First-principles data

Ag2BeGeO4 [I-4]
functional: DFT-r2SCAN
field gradient's asymmetry (O): 0.33
quadrupole coupling size (O): 4.76 MHz
highest NQR line (O): 1.40 MHz

PdPtCu2 [P4/mmm]
functional: DFT-r2SCAN
field gradient's asymmetry (Pd): 0.00
field gradient Vzz (Cu): -0.45 ×10²¹ V/m²

YLa2 [Immm]
functional: DFT-r2SCAN
field gradient's asymmetry (La): 0.72
field gradient's asymmetry (Y): 0.05

WCrPt6 [P4/mmm]
functional: DFT-r2SCAN
field gradient's asymmetry (W): 0.00
field gradient Vzz (Cr): -1.77 ×10²¹ V/m²
field gradient's asymmetry (Cr): 0.00
quadrupole coupling size (Cr): 6.42 MHz
highest NQR line (Cr): 3.21 MHz

Ga2Cu2Pd2ZrHf [P-4m2]
functional: DFT-r2SCAN
field gradient's asymmetry (Pd): 0.99
quadrupole coupling size (Pd): 8.46 MHz
highest NQR line (Pd): 2.24 MHz
field gradient Vzz (Cu): -0.47 ×10²¹ V/m²
field gradient's asymmetry (Cu): 0.57
quadrupole coupling size (Cu): 2.49 MHz

PtRu2 [I4/mmm]
functional: DFT-r2SCAN
field gradient's asymmetry (Ru): 0.00

Ca4Li3KCl12 [Im-3]
functional: r2SCAN+rVV10
field gradient's asymmetry (Ca): 0.00
quadrupole coupling size (Ca): 0.327 MHz
highest NQR line (Ca): 0.070 MHz
field gradient Vzz (Cl): -3.35 ×10²¹ V/m²
field gradient's asymmetry (Cl): 0.54
quadrupole coupling size (Cl): 6.61 MHz